DFT results

crystal, symmetry, theory, unit cell volume [Å³], number of atoms in the cell
intermetallic Co2Pt3, "Fmmm, #69", EAM (force field), 266.3, 20